Formula; Space group; System; Theory; Result
RbSbF₆; #12; -; PBE; volume 27 Å³ per atom
Heusler Co₂FeIn; -; -; r2SCAN; "largest atomic moment 3.06 μB; magnetisation 1.22 T; size of the spin polarisation at Fermi level 44 %; lead of parallel spins over the best other order 108 meV per magnetic atom"
Ba₄TiReO₈; #65; -; r2SCAN; "largest atomic moment 1.28 μB; magnetisation 0.00 T; lead of parallel spins over the best other order -91 meV per magnetic atom"
KMgInAs₂; #119; -; HSEsol; "calculated least direct gap 1.19 eV; density 4.05 g/cm³"
NaNi₂Se₂; #139; double counting: fixed, kelvin: 600; PBEsol+DMFT at 600 K with a fixed double counting; magnetic ions' share of the states at the poorer edge of the gap by DMFT, taken as 0 if there is no gap or a wide band sets it 0.0 %
Nb₄FeSi; #124; wavelength: 633, thickness: 200; r2SCAN, from the optical spectrum; plasma energy of the free electrons 2.00 eV
LaLu₅Ru₂Rh₂; #123; -; r2SCAN; volume 21 Å³ per atom
WNbMo₂; #10; -; r2SCAN; bulk modulus 259 GPa
MnTcO₃; #148; -; r2SCANh; calculated band gap 2.4 eV
BiScO4; I41md; -; r2SCAN; volume 13 Å³ per atom
LiTaPt₂; #12; -; r2SCAN; "density 15.89 g/cm³; cohesive energy 5.79 eV/atom; states at Fermi level 0.53 per eV per atom"
ScTa₄B₄C; #71; -; PBE; "density 11.71 g/cm³; cohesive energy 7.71 eV/atom; states at Fermi level 0.25 per eV per atom"